Calculated properties

- Ru3IrGa4 (space group Pmmm): r2SCAN elastic constant C11 346 GPa, elastic constant C12 173 GPa, elastic constant C13 173 GPa, elastic constant C22 373 GPa, elastic constant C23 148 GPa, elastic constant C33 374 GPa